trigonal Rb₂LiCrBr₆ (P3̄m1)
functional: r2SCAN+U+rVV10
electric field gradient (EFG) V_zz at bromine nuclei: 24.1 ×10²¹ V/m²
asymmetry parameter of the electric field gradient at Br: 0.18
Br quadrupolar coupling magnitude: 180 MHz
max. NQR freq. (Br): 90.2 MHz

Co5CrO12 (P-1)
functional: r2SCAN+U+rVV10
electric field gradient (EFG) V_zz at chromium nuclei: -9.19 ×10²¹ V/m²
asymmetry parameter of the electric field gradient at Cr: 0.70
Cr quadrupolar coupling magnitude: 33.3 MHz
max. NQR freq. (Cr): 18.0 MHz

CaCe2S2F4 (I4/mmm)
functional: r2SCAN
electric field gradient (EFG) V_zz at calcium nuclei: 0.36 ×10²¹ V/m²
asymmetry parameter of the electric field gradient at Ca: 0.21
Ca quadrupolar coupling magnitude: 0.360 MHz
max. NQR freq. (Ca): 0.077 MHz
electric field gradient (EFG) V_zz at sulfur nuclei: -2.17 ×10²¹ V/m²
asymmetry parameter of the electric field gradient at S: 0.10

rhombohedral Au₂SbTe (R3̄m)
functional: r2SCAN
electric field gradient (EFG) V_zz at antimony nuclei: -3.16 ×10²¹ V/m²
asymmetry parameter of the electric field gradient at Sb: 0.00
Sb quadrupolar coupling magnitude: 41.5 MHz
max. NQR freq. (Sb): 12.4 MHz
electric field gradient (EFG) V_zz at tellurium nuclei: 12.6 ×10²¹ V/m²
asymmetry parameter of the electric field gradient at Te: 0.00

La2RuZn (Amm2)
functional: r2SCAN
electric field gradient (EFG) V_zz at ruthenium nuclei: -12.3 ×10²¹ V/m²
asymmetry parameter of the electric field gradient at Ru: 0.49
Ru quadrupolar coupling magnitude: 137 MHz
max. NQR freq. (Ru): 39.4 MHz
electric field gradient (EFG) V_zz at zinc nuclei: 5.79 ×10²¹ V/m²
asymmetry parameter of the electric field gradient at Zn: 0.82

orthorhombic FrBi₂Cl₇ (Cmmm)
functional: r2SCAN+rVV10
electric field gradient (EFG) V_zz at francium nuclei: -9.56 ×10²¹ V/m²
asymmetry parameter of the electric field gradient at Fr: 0.90
electric field gradient (EFG) V_zz at bismuth nuclei: 11.3 ×10²¹ V/m²
asymmetry parameter of the electric field gradient at Bi: 0.67
Bi quadrupolar coupling magnitude: 115 MHz
max. NQR freq. (Bi): 18.4 MHz

tetragonal Ti₂RhGe₂ (P4/mbm)
functional: r2SCAN
electric field gradient (EFG) V_zz at germanium nuclei: 7.98 ×10²¹ V/m²
asymmetry parameter of the electric field gradient at Ge: 0.22
Ge quadrupolar coupling magnitude: 37.8 MHz
max. NQR freq. (Ge): 6.28 MHz

Dy3Cu4Sn4 (Immm)
functional: r2SCAN
electric field gradient (EFG) V_zz at copper nuclei: -1.83 ×10²¹ V/m²
asymmetry parameter of the electric field gradient at Cu: 0.71
Cu quadrupolar coupling magnitude: 9.72 MHz
max. NQR freq. (Cu): 5.25 MHz

trigonal Ba₃Cu₂Zn₂Sb₄ (P3̄m1)
functional: r2SCAN+rVV10
electric field gradient (EFG) V_zz at copper nuclei: 8.96 ×10²¹ V/m²
asymmetry parameter of the electric field gradient at Cu: 0.00
Cu quadrupolar coupling magnitude: 47.7 MHz
max. NQR freq. (Cu): 23.8 MHz
electric field gradient (EFG) V_zz at zinc nuclei: 1.03 ×10²¹ V/m²
asymmetry parameter of the electric field gradient at Zn: 0.00

monoclinic K₃CaHAs₂O₈ (C2/m)
functional: r2SCAN
electric field gradient (EFG) V_zz at calcium nuclei: -0.60 ×10²¹ V/m²
asymmetry parameter of the electric field gradient at Ca: 0.08
Ca quadrupolar coupling magnitude: 0.591 MHz
max. NQR freq. (Ca): 0.127 MHz
electric field gradient (EFG) V_zz at hydrogen nuclei: -0.32 ×10²¹ V/m²
asymmetry parameter of the electric field gradient at H: 0.80

tetragonal K₃OBr (P4/mbm)
functional: r2SCAN+rVV10
electric field gradient (EFG) V_zz at oxygen nuclei: 0.065 ×10²¹ V/m²
asymmetry parameter of the electric field gradient at O: 0.00
O quadrupolar coupling magnitude: 0.040 MHz
max. NQR freq. (O): 0.012 MHz
electric field gradient (EFG) V_zz at bromine nuclei: 0.44 ×10²¹ V/m²
asymmetry parameter of the electric field gradient at Br: 0.67

monoclinic Lu₂Ti₄O₁₁ (C2/c)
functional: r2SCAN
electric field gradient (EFG) V_zz at lutetium nuclei: 10.6 ×10²¹ V/m²
asymmetry parameter of the electric field gradient at Lu: 0.90
Lu quadrupolar coupling magnitude: 892 MHz
max. NQR freq. (Lu): 175 MHz

orthorhombic Sr₃LaIn₂ (Pmc2₁)
functional: r2SCAN
electric field gradient (EFG) V_zz at lanthanum nuclei: 4.16 ×10²¹ V/m²
asymmetry parameter of the electric field gradient at La: 0.04
La quadrupolar coupling magnitude: 20.7 MHz
max. NQR freq. (La): 4.44 MHz

orthorhombic Sr₈In₂Al (Immm)
functional: r2SCAN
electric field gradient (EFG) V_zz at indium nuclei: -5.71 ×10²¹ V/m²
asymmetry parameter of the electric field gradient at In: 0.08
In quadrupolar coupling magnitude: 107 MHz
max. NQR freq. (In): 17.8 MHz
electric field gradient (EFG) V_zz at aluminum nuclei: -1.07 ×10²¹ V/m²
asymmetry parameter of the electric field gradient at Al: 0.44

Cu3TeS (P21/m)
functional: r2SCAN+rVV10
electric field gradient (EFG) V_zz at tellurium nuclei: -15.9 ×10²¹ V/m²
asymmetry parameter of the electric field gradient at Te: 0.05
electric field gradient (EFG) V_zz at sulfur nuclei: -0.77 ×10²¹ V/m²
asymmetry parameter of the electric field gradient at S: 0.86
S quadrupolar coupling magnitude: 1.30 MHz
max. NQR freq. (S): 0.724 MHz

rhombohedral KNaHg₂Br₆ (R3̄)
functional: r2SCAN+rVV10
electric field gradient (EFG) V_zz at potassium nuclei: 0.38 ×10²¹ V/m²
asymmetry parameter of the electric field gradient at K: 0.00
K quadrupolar coupling magnitude: 0.556 MHz
max. NQR freq. (K): 0.278 MHz
electric field gradient (EFG) V_zz at sodium nuclei: 0.103 ×10²¹ V/m²
asymmetry parameter of the electric field gradient at Na: 0.00